hexagonal Y$_2$MoN$_2$O$_2$ (P$\bar{6}$m2)
functional: DFT-PBEsol
cell volume V (7 atoms): 93.36 Å³

orthorhombic Cd$_4$Al (Immm)
functional: DFT-r2SCAN
cell volume V (10 atoms): 208.6 Å³